Calculated properties

1. Zn2Ga7P9 (space group Imm2): PBEsol, quasi-harmonic to first order, at constant pressure, with the electrons' part, if any heat capacity at constant pressure at 300 K by PBEsol 405 J/(mol K)
2. InSeI (space group P3m1): a learned potential, harmonic, at constant volume, on a structure that the potential relaxed and DFT didn't harmonic heat capacity at 298 K by a learned potential 72.6 J/(mol K)
3. BaSi8 (space group R-3m): PBEsol, quasi-harmonic to first order, at constant pressure, with the electrons' part, if any heat capacity at constant pressure at 300 K by PBEsol 190.8 J/(mol K)
4. 2H-AgGaO2 (space group P63/mmc): PET-OMAD-S (machine-learned potential) lowest optical phonon at the zone centre (negative if imaginary) 33.01 cm⁻¹, mean linear thermal expansion coefficient at 300 K 8.575 10⁻⁶/K, thermal expansion coefficient across the c axis at 300 K 11.14 10⁻⁶/K, thermal expansion coefficient along the c axis at 300 K 3.442 10⁻⁶/K, mean Grüneisen parameter at 300 K 1.321, heat capacity at constant pressure at 300 K 81.12 J/(mol K)
5. Zr3Nb6Ge2C7 (space group R-3m): r2SCAN, quasi-harmonic to first order, at constant pressure, with the electrons' part, if any heat capacity at constant pressure at 300 K by r2SCAN 364 J/(mol K)
6. Li2AuN3 (space group R-3m): PET-MAD, harmonic (on a structure that the potential relaxed and DFT didn't) ratio of the lowest phonon gap's upper edge to its lower (1 if there is no gap) by a learned potential 3.3, zero-point energy by a learned potential 74.6 meV per atom, vibrational entropy at 298 K by a learned potential 130.8 J/(mol K), harmonic heat capacity at 298 K by a learned potential 115.2 J/(mol K)
7. rock salt LiBr, P = 5 GPa: GGA-PBE mean linear thermal expansion coefficient at 300 K 25.12 10⁻⁶/K, mean Grüneisen parameter at 300 K 1.648, heat capacity at constant pressure at 300 K 47.82 J/(mol K), entropy at 298.15 K 64.24 J/(mol K); vs experiment: LiBr (Fm-3m) at ambient pressure: heat capacity = 48.94 J/(mol K) (298.15 K), standard entropy = 74.3 J/(mol K) (298 K); LiBr (NaCl type, Fm-3m) at ambient pressure: linear thermal expansion coefficient = 50 10⁻⁶/K; LiBr (rock salt, Fm-3m) at ambient pressure: Grüneisen parameter = 1.82 (295 K)
8. Hf3Ti (space group Pm-3m): GGA-PBEsol mean linear thermal expansion coefficient at 300 K 8.016 10⁻⁶/K, mean Grüneisen parameter at 300 K 1.264, heat capacity at constant pressure at 300 K 102.76 J/(mol K), entropy at 298.15 K 180.56 J/(mol K)